Computed values

- W3Mo in P4/mmm, #123, Va_{W}⁰, site 2e at 0 0.5 0.5, W-rich: DFT-r2SCAN unrelaxed formation energy 3.57 eV, change of net moment 0.0 μB
- Ba2IrO5 in Pnma, #62, Va_{O}⁰, site 8d at 0.18 0.01 0.62, O-rich: DFT-r2SCAN unrelaxed formation energy 3.27 eV, change of net moment 0.0 μB
- Na2CuGaF7 in C2/c, neutral F vacancy, site 8f at 0.12 0.33 0.05, F-rich: DFT-r2SCAN unrelaxed formation energy 4.23 eV
- BeSiAsP in Cc, neutral As vacancy, As-rich: DFT-r2SCAN unrelaxed formation energy 3.89 eV, change of net moment 1 μB
- C14 YRu2, Va_{Ru}⁰, site 6h at 0.83 0.66 0.25, Ru-rich: DFT-r2SCAN unrelaxed formation energy 2.02 eV
- weberite-type La3TaO7 in Cmcm, #63, Va_{La}⁰, site 8g at 0.23 0.3 0.25, La-rich: DFT-r2SCAN unrelaxed formation energy 15.45 eV, change of net moment 1 μB
- CaPdBN in P4/nmm, neutral B vacancy, B-rich: DFT-r2SCAN unrelaxed formation energy 3.50 eV, change of net moment 0.0 μB
- V3Fe in Pm-3n, #223, Va_{Fe}⁰, Fe-rich: DFT-r2SCAN unrelaxed formation energy 3.50 eV, change of net moment 0.7 μB